According to HSE06 + SOC, the ZnxCd1−xSe (x = 0.4375)/Cd0.375Mg0.625S0.4375Se0.5625 heterojunction, coherently strained to (001)-oriented InP has a conduction band offset E_c(Cd0.375Mg0.625S0.4375Se0.5625) − E_c(Zn0.4375Cd0.5625Se) of 0.499 eV, a valence band offset E_v(Zn0.4375Cd0.5625Se) − E_v(Cd0.375Mg0.625S0.4375Se0.5625) of 0.660 eV, a theoretical E_g(Zn0.4375Cd0.5625Se) of 1.68 eV and a theoretical E_g(Cd0.375Mg0.625S0.4375Se0.5625) of 2.84 eV.
At the r²SCAN+rVV10 level, RbNaZrCl6 (P-31c) shows an enthalpy of formation of -2.23 eV atom⁻¹.
According to r²SCAN+rVV10, Ba6As3O (Cmc21) has a root-mean-square displacement of Ba along one axis at 298 K of 0.135 Å, a root-mean-square displacement of As along one axis at 298 K of 0.137 Å and a root-mean-square displacement of O along one axis at 298 K of 0.141 Å.
According to DFT-r2SCAN, Sc3PdSi2 (Pnma) has a plasma frequency of 1.68 eV, an rms electron group velocity at E_F of 2.07 ×10⁵ m/s, a ρ_0λ product of 38.9 ×10⁻¹⁶ Ω m², a minimum plasma frequency of 1.32 eV, a Drude plasma energy (maximum over directions) of 2.22 eV and a ρ × λ (best axis) of 23.6 ×10⁻¹⁶ Ω m².
At the DFT-r2SCAN level, Ca2Zn15In2 (R-3m) shows a PDOS(E_F) of calcium 3d orbitals per eV per atom of Ca of 0.48, a PDOS(E_F) of zinc 3d orbitals per eV per atom of Zn of 0.006, a PDOS(E_F) of indium 5s orbitals per eV per atom of In of 0.037 and a PDOS(E_F) of indium 5p orbitals per eV per atom of In of 0.29.
According to DFT-r2SCAN, CaFeB14 (Imma) has an EFG V_zz (Ca) of 3.37 ×10²¹ V/m², an EFG asymmetry (Ca) of 0.42, a modulus of the calcium nuclear quadrupole coupling e²Qq/h of 3.32 MHz, a position of the highest-frequency peak in the calcium NQR spectrum of 0.699 MHz, an EFG V_zz (Fe) of 4.36 ×10²¹ V/m² and an EFG asymmetry (Fe) of 0.60.
According to r²SCAN+rVV10, K3Y2PaTe6 (C2/m) has a Pa-site μ_spin magnitude (incl. SOC) of 1.29 μ_B and a total spin magnetic moment with spin-orbit coupling of 1.78 μB per formula unit.
At the r²SCAN+U+rVV10 level, LiTl2TiBr6 (C2/m) shows an enthalpy of formation of -1.30 eV atom⁻¹.
According to WC, Cu5Sb (C2/m) (remark: doubtful: it includes the strain energy of another functional's geometry) has an enthalpy of formation of 0.08 eV atom⁻¹.
At the PBE0 level, SnSi4Ge4C (P1) shows a theoretical E_g of 0.69 eV.
According to r²SCAN+rVV10, Pt(NH3)2(NO2)2 (C2/m) has a cohesive energy per atom with spin-orbit coupling (SOC) of 3.79 eV atom⁻¹.
At the DFT-r2SCAN level, La6Co5GeC5 (Pmmm) shows an average volume per atom of 18.6 A^3/atom.
At the r²SCAN+U level, Sr3Cr2ZrO9 (C2) shows a C46 of -5.7 GPa.
At the r²SCAN+rVV10 level, non-crystalline germanium-antimony-tellurium-selenium (13 at.% Ge, 15 at.% Sb, 48 at.% Te and 24 at.% Se) (remark: a learned potential made the glass) shows a mass per unit volume of 5.31 g/cm3.
According to DFT-r2SCAN, SrMg2IrGa (P4/mmm) has a plasma frequency of 3.21 eV, an rms electron group velocity at E_F of 5.72 ×10⁵ m/s, a ρ_0λ product of 31.5 ×10⁻¹⁶ Ω m², a minimum plasma frequency of 3.10 eV, a Drude plasma energy (maximum over directions) of 3.43 eV and a ρ × λ (best axis) of 22.7 ×10⁻¹⁶ Ω m².
According to r²SCAN+rVV10, Ca7SBr12 (R-3) has an average Bader volume of Ca of 13.6 Å^3, an average Bader volume of S of 34.6 Å^3 and an average Bader volume of Br of 41.5 Å^3.
At the DFT-r2SCAN level, HgRuF6 (P-1) shows a mean Bader charge on mercury atoms of 1.41 e, a mean Bader charge on ruthenium atoms of 2.23 e and a mean Bader charge on fluorine atoms of -0.61 e.
At the DFT-r2SCAN level, HfMn2Pd9 (P4/mmm) shows a bulk modulus of 169 GPa.
At the DFT-r2SCAN level, a cubic double perovskite BYNO(110) slab (terminated by 2 O, with Ba2YNbO2 beneath) shows an E_surf of 1.42 J/m^2.
At the DFT-PBEsol level, a lutetium(III) telluride(11-20) slab (R-3) (3.7 Å film) shows an E_surf of 0.68 J/m^2.
According to DFT-r2SCAN, an anti-CdI2-type CTa2(11-20) slab (7.7 Å film) has an E_surf of 3.69 J/m^2.
According to DFT-r2SCAN, Y3GeC (Pnma) has an EFG V_zz (Ge) of 2.67 ×10²¹ V/m², an EFG asymmetry (Ge) of 0.92, a modulus of the germanium nuclear quadrupole coupling e²Qq/h of 12.7 MHz, a position of the highest-frequency peak in the germanium NQR spectrum of 1.96 MHz, an EFG V_zz (C) of 0.54 ×10²¹ V/m² and an EFG asymmetry (C) of 1.
At the DFT-r2SCAN level, Zr2TiRh5 (Pbam) shows a plasma frequency of 3.05 eV, an rms electron group velocity at E_F of 3.53 ×10⁵ m/s, a ρ_0λ product of 20.9 ×10⁻¹⁶ Ω m², a minimum plasma frequency of 2.77 eV, a Drude plasma energy (maximum over directions) of 3.33 eV and a ρ × λ (best axis) of 19.3 ×10⁻¹⁶ Ω m².
According to DFT-r2SCAN, LaSc5Ag4 (P4/mmm) has a density of states at the Fermi level of 0.86 per eV per atom.